compound, symmetry, functional, remark, result
Hf2VMn3, No. 166, DFT-r2SCAN, -, Bader partial charge averaged over Hf sites 1.12 e; Bader partial charge averaged over V sites 0.10 e; Bader partial charge averaged over Mn sites -0.78 e
monolayer SnS2 on Td-WTe2, -, r2SCAN+rVV10 with HSE06 band edges, "this method failed a lab check: a barrier's change between two contacts, against spectra", n-SBH 0.260 eV; p-SBH 2.20 eV
Ag3Pd3Se8, R-3m, DFT-r2SCAN, -, bulk resistivity times mean free path along the axis where the product is largest 26.7 ×10⁻¹⁶ Ω m²
VHSe, P21/m, DFT-HSE06, -, calculated band gap Eg 0.00 eV